DFT results

Formula	Symmetry	Case	experiment	Method	Conduction band minimum below the vacuum level [eV]
HfH2Se2	C2/m, no. 12	(010) surface, d_slab = 11.4 Å	-	LDA	5.00
Al2Ge2O7	P21/c	(100) surface, ending in O over Al, from the bulk band edges	-	HSE06	4.42
β-SnB4O7	-	(110) surface, outermost layer O, subsurface Sn, from the bulk band edges	-	HSE06	2.11
AlCdSbS	R3m, no. 160	(11-20) surface, outermost layer AlCdSbS, subsurface AlCdSbS, from the bulk band edges	-	HSE06	4.23
CuCa2O3	Immm, no. 71	(001) surface, outermost layer O, subsurface Ca, from the bulk band edges	-	r2SCAN	2.12
VTlCs2F6	-	(110) surface slab, t ≈ 13 Å, outermost F atoms replaced with Cl	-	HSE06	3.53
In4CuAg3Te8	P-4, no. 81	(001) surface, outermost layer half a plane of Te, subsurface AgIn, 2 Te and CuIn, from the bulk band edges	-	r2SCAN+rVV10	4.09
RhNiBO5	Cc, no. 9	(110) surface, outermost layer Ni, subsurface O, from the bulk band edges	-	HSE06	6.35
CuLi2O2	Immm, no. 71	(101) surface, outermost layer Li, subsurface O, from the bulk band edges	-	HSE06	2.32
Nb8Cu2O21	C2/m, no. 12	(010) surface, outermost layer half a plane of Cu, subsurface 6 O, from the bulk band edges	-	HSE06	4.65
C14H14Cl2N4Pb	P2/c, no. 13	(001) surface, outermost layer H, subsurface C, NH, C (out of CCl), 2 H, CH, C, H, C, H, CN, C, C, CN, H, C, H, C, CH, 2 H, CCl, NH, C, H, Pb, H, C, NH, CCl and 2 H, from the bulk band edges	-	HSE06	3.54
Sb2Se3	C2/m, no. 12	(20-1) surface, outermost layer SbSe, subsurface Se and Sb, from the bulk band edges	Sb2Se3 (Pnma): surface electron affinity = 4.15 eV	HSE06	4.03